[r²SCAN+rVV10] AlScAg₂Te₄ (space group I4̄), evaluated at temperature T = 300 K: median free path (heat carriers) = 21 nm, median speed (heat carriers) = 1.3 km/s, median lifetime (heat carriers) = 15 ps